Mn7Ni [Im-3m, no. 229]
functional: RPA@PBEsol
remark: doubtful: it includes the strain energy of another functional's geometry
energy of formation: 0.17 eV/atom